According to DFT-r2SCAN, CsF4 [P21/c] has a calculated least direct gap of 2.70 eV.